DFT results

* orthorhombic C7H9N (#43): r²SCAN+D3(BJ) ΔH_f -0.1 eV per atom
* Zr5Si1.5Pt1.5 (#193), chemically disordered alloy: r2SCAN meta-GGA ΔH_f -0.8 eV per atom
* hexagonal Ag5Ga (#189): r2SCAN meta-GGA ΔH_f 0.0 eV per atom
* rhombohedral Pb3CdTe4 (#166): r²SCAN+rVV10 ΔH_f -0.5 eV per atom
* monoclinic TiNi6Al3 (#11): r2SCAN meta-GGA ΔH_f -0.5 eV per atom
* tetragonal Rb3NpF8 (#139): r²SCAN+U ΔH_f -3.4 eV per atom
* hexagonal K3HoSi2O7 (#193): r2SCAN meta-GGA ΔH_f -3.0 eV per atom
* beta-GaS (#194): r2SCAN meta-GGA ΔH_f -0.8 eV per atom; vs measured: formation enthalpy -50 kcal/mol (298 K)